Simulation summary

[r²SCAN+rVV10] Rb2SiP2 (Ibam), (130) surface: surface energy = 0.31 J/m²
[PBEsol] Pd4Cu5 (I4/mmm), (110) surface, 22.6 Å film: surface energy = 1.83 J/m²
[r2SCAN] (20-21)-oriented PdTl surface (P6_3/mmc): surface energy = 0.80 J/m²
[r2SCAN] Sr2BiVO6 (Cmc21), (010) surface: surface energy = 0.58 J/m²
[r2SCAN] titanium diantimonide (TiSb2) (I4/mcm), (100) slab, Sb-terminated, with Ti beneath: surface energy = 1.04 J/m²
[r2SCAN] (100)-oriented SmPdAl surface (Pnma), Sm-terminated, with Al beneath: surface energy = 1.34 J/m²
[r2SCAN] (111)-oriented SrRhO3 surface (Pnma): surface energy = 1.34 J/m²
[r2SCAN] (310)-oriented Sc2Fe2RuAl surface (C2/m): surface energy = 1.90 J/m²
[r2SCAN] (111)-oriented CaGa4O7 surface (C2/c), O-terminated, with Ca, Ga and O beneath: surface energy = 1.11 J/m²
[r2SCAN] (321)-oriented Ta3Si2 surface (I-42m): surface energy = 2.19 J/m²
[r²SCAN+rVV10] Ba5Sb2O2 (P4/mmm), (101) surface: surface energy = 0.61 J/m²
[r²SCAN+rVV10] (130)-oriented TiSnO4 surface (Cmmm): surface energy = 1.54 J/m²
[r²SCAN+rVV10] (102)-oriented LiMg2InTe4 surface (I-42m): surface energy = 0.46 J/m²
[r2SCAN] (100)-oriented Ti2VPd8 surface (C2/m), thickness t = 13.1 Å (remark: doubtful: it includes the strain energy of another functional's geometry): surface energy = 2.11 J/m²
[r2SCAN] HgSiSF6 (P-1), (100) surface: surface energy = 0.09 J/m²
[r²SCAN+rVV10] ScAlBr6 (R3), (10-17) surface: surface energy = 0.21 J/m²
[r²SCAN+rVV10] (0001)-oriented CsMgBi surface (P6_3/mmc), terminated at a different atomic plane (remark: may be polar): surface energy = 0.56 J/m²
[rSCAN] (11-20)-oriented Pb4SnS4Te surface (R3m), thickness t = 8.5 Å (remark: doubtful: it includes the strain energy of another functional's geometry): surface energy = 0.25 J/m²
[r2SCAN] (114)-oriented CuGa3P2Se2 surface (P-4m2), CuGa3P2Se2-terminated, with CuGa3P2Se2 beneath: surface energy = 0.66 J/m²
[r2SCAN] (331)-oriented TiNi6Si surface (Fm-3m), non-spin-polarized: surface energy = 2.51 J/m²
[r²SCAN+SOC] (010)-oriented B5PAs2Sb2 surface (Imm2), thickness t = 3.5 Å (remark: doubtful: it includes the strain energy of another functional's geometry): surface energy = 0.98 J/m²
[r2SCAN] (001)-oriented stannite copper magnesium tin selenide surface: surface energy = 0.28 J/m²
[PET-OMat-S (machine-learned potential)] (110)-oriented Sc3PdNi2 surface (P4/mmm), thickness t = 6.7 Å: surface energy = 1.18 J/m²
[r2SCAN] (001)-oriented La3Ni surface (Pnma), Ni-terminated, with La beneath: surface energy = 0.82 J/m²
[r²SCAN+rVV10] (01-11)-oriented NaSc2S3 surface (P-3m1): surface energy = 0.87 J/m²
[r2SCAN] (110)-oriented U2O2Cl5 surface (Cmmm), Cl-terminated, with UO beneath: surface energy = 0.07 J/m²
[r2SCAN] LiZnAs (P4/nmm), (102) surface: surface energy = 0.49 J/m²
[PET-OMat-S (machine-learned potential)] (11-20)-oriented Sc4Au2CuGa surface (R-3m), thickness t = 11.7 Å: surface energy = 1.09 J/m²
[r2SCAN] Na2CrF4 (P21/c), (10-1) surface: surface energy = 0.31 J/m²
[r2SCAN] (210)-oriented Cu4Al surface (P2_13): surface energy = 1.80 J/m²
[r2SCAN] (100)-oriented MnIr8 surface (I4/mmm): surface energy = 2.90 J/m²
[r2SCAN] (010)-oriented WMo surface (Amm2), thickness t = 6.7 Å: surface energy = 3.38 J/m²